At the PET-OMat-S (machine-learned potential) level, TaNiP in P63/mmc shows a formation energy of -0.61 eV/atom.

According to r2SCAN, TaCo2Zn in Fm-3m has a Re εr at 633 nm wavelength of 16 and an imaginary part of the dielectric function at 633 nm of 22.